Calculated properties

| Compound | Symmetry | Case | Theory | Remark | Result |
|---|---|---|---|---|---|
| MoN2 | P6422 | - | MACE-MPA-0 (machine-learned potential) | - | formation enthalpy -0.01 eV/atom |
| hexagonal ZrFeP | #189 | - | r2SCAN | - | 4d orbital population per Zr atom (occupied states) 3.3; band center ε_4d − E_F of occupied Zr states -3.26 eV; 3d orbital population per Fe atom (occupied states) 6.8; band center ε_3d − E_F of occupied Fe states -2.47 eV; 3p orbital population per P atom (occupied states) 3.8; band center ε_3p − E_F of occupied P states -5.02 eV |
| monoclinic BiAsTe3 | #11 | - | r2SCAN+rVV10 | - | nearest-neighbour bond length d(As–Te) 2.75 Å; nearest-neighbour bond length d(Bi–Te) 3.00 Å |
| tetragonal LaPS4 | #142 | F(S), site 32g at 0.1 0.11 0.0 | r2SCAN+rVV10 with HSE06 band edges | further charges may be stable | (+/-) CTL above the VBM 1.81 eV; (+/-) CTL below the CBM 1.72 eV |
| cubic K3SbS4 (potassium thioantimonate) | #217 | - | r2SCAN+rVV10 | - | formation enthalpy -1.07 eV/atom |
| CaMnIn4O8 | R3m | - | r2SCAN+U | - | principal component of the electric field gradient at the calcium site 0.19 ×10²¹ V/m²; quadrupole asymmetry parameter for calcium 0.01; magnitude of the Ca quadrupole coupling constant 0.189 MHz; highest ν_NQR(Ca) 0.041 MHz; principal component of the electric field gradient at the manganese site -1.13 ×10²¹ V/m²; quadrupole asymmetry parameter for manganese 0.11 |
| cubic Lu3CdN | #221 | - | r2SCAN | - | Fermi-level DOS projected onto Lu 5d orbitals (per eV per Lu atom) 0.22; Fermi-level DOS projected onto Lu 4f orbitals (per eV per Lu atom) 0.00; Fermi-level DOS projected onto Cd 4d orbitals (per eV per Cd atom) 0.011; Fermi-level DOS projected onto N 2p orbitals (per eV per N atom) 0.005 |
| CaMg2Cu | Cmcm | - | r2SCAN | - | wavelength of the dip in reflectivity 620 nm; reflectivity at the dip 63 % |
| monoclinic TlCrP2O7 | #14 | - | r2SCAN+U | - | CBM effective mass 5.00 mₑ |
| monoclinic Cs2Nd2US6 | #12 | - | r2SCAN+rVV10 | - | average Bader charge of Cs 0.82 e; average Bader charge of Nd 1.96 e; average Bader charge of U 2.14 e; average Bader charge of S -1.28 e |
| PKU-5 (Al4B6O15) | - | O vacancy, site 9b at 0.07 0.68 0.26, in the growth that favours it most | r2SCAN with HSE06 band edges | further charges may be stable | formation energy (E_F = E_g/2) 2.56 eV |
| orthorhombic PbBi2Ta2O9 | #63 | - | r2SCAN | - | average Bader charge of Pb 1.46 e; average Bader charge of Bi 1.98 e; average Bader charge of Ta 3.02 e; average Bader charge of O -1.27 e |
| orthorhombic AgBiOSe | #29 | - | r2SCAN | - | m*_DOS (electrons) 0.25 mₑ; N_C (300 K) 3.1e+18 cm⁻³; energy offset of the second conduction band from the first 0.09 eV; effective mass of holes 0.67 mₑ; effective hole mass for density of states calculations 1.8 mₑ; valence-band effective DOS at 300 K 6.1e+19 cm⁻³ |
| ZrPtCuSi2 | I-4m2 | - | r2SCAN | - | electronic density of states at the Fermi level N(E_F) 0.24 per eV per atom |
| triclinic PtAuF6 | #2 | - | r2SCAN | - | V/N 13.9 Å^3/atom |
| orthorhombic NbBeBi | #63 | - | r2SCAN+rVV10 | - | computed band-gap energy 0.00 eV |
| cubic Pr3Sb5O12 | #217 | - | r2SCAN | - | stiffness matrix element C11 122 GPa; stiffness matrix element C12 31.5 GPa; stiffness matrix element C44 38.3 GPa |
| Sc4PdGa12 | Im-3m | - | r2SCAN | - | 3d orbital population per Sc atom (occupied states) 2.0; band center ε_3d − E_F of occupied Sc states -2.24 eV; 4d orbital population per Pd atom (occupied states) 9.2; band center ε_4d − E_F of occupied Pd states -4.36 eV; 4s orbital population per Ga atom (occupied states) 1.1; band center ε_4s − E_F of occupied Ga states -6.67 eV |
| cubic CeN (cerium nitride) | #225 | at 300 K | r2SCAN | - | ω at 50% κ_ph accumulation 83 cm⁻¹; ω at 90% κ_ph accumulation 191 cm⁻¹ |
| Na2IrO3 | C2/m | - | r2SCAN | - | formation enthalpy -1.39 eV/atom |
| DyMn6Sn6 | P6/mmm | - | r2SCAN | - | principal component of the electric field gradient at the manganese site -3.81 ×10²¹ V/m²; quadrupole asymmetry parameter for manganese 0.54; magnitude of the Mn quadrupole coupling constant 30.4 MHz; highest ν_NQR(Mn) 8.68 MHz |
| Ba3Sr3Ag4 | Amm2 | - | r2SCAN | - | interband imaginary permittivity ε″ at 3 eV 4.9; interband imaginary permittivity ε″ at 5 eV 2.6 |
| TaNbNi2 | Imma | - | vdW-DF2 | - | V/N 15.5 Å^3/atom |
| cubic YTiIr2 | #225 | - | r2SCAN | - | avg. spin mag. moment per Ir (own + induced) 0.33 Bohr magnetons |
| Zn2GaF8 | P-1 | - | r2SCAN+rVV10 | - | Zn local moment 0.17 Bohr magnetons |
| RuAl(110) [Pm-3m] on an AlAs(110) [F-43m] substrate | - | - | r2SCAN+rVV10 | - | shortest nearest-neighbour distance across the interface 2.37 Å; interface dipole 0.29 eV |
| tetragonal Zn2GeTe4 | #121 | - | r2SCAN+rVV10 | - | Δa/a (%) per 1% ΔV/V 0.41; per cent change in c-axis length for a unit-cell volume change of 1 per cent 0.19 |
| orthorhombic K2NaHgCl5 | #36 | - | r2SCAN+rVV10 | - | hull distance 43 meV per atom; crystal binding energy relative to isolated atoms 2.90 eV/atom; ρ_calc 3.30 g/cm3; heat of formation with spin-orbit effects included -1.750 eV/atom |
| tetragonal NbAs (niobium arsenide) | #109 | -2% biaxial strain in the (110) plane | LDA | - | min. optical phonon freq. at Γ (imag. as negative) 154.6 cm⁻¹ |
| yavapaiite-type BaHf(PO4)2 | - | - | r2SCAN | - | Δa/a (%) per 1% ΔV/V 0.63; axial strain ε_b (%) at a volume strain of 1% 0.07; per cent change in c-axis length for a unit-cell volume change of 1 per cent 0.28 |
| monoclinic Ba2Ca(VO)2(PO4)4 | #7 | - | r2SCAN | - | hole effective mass along [010] 9.9 mₑ; m_h* (16° from c*) 26 mₑ |
| monoclinic RuNF2 | #14 | - | r2SCAN+rVV10 | - | formation enthalpy -1.32 eV/atom |